{"formula": "LaMgPdGe₂", "sg": "No. 119", "xc": "r²SCAN", "phonon cutoff energy [meV]": 37}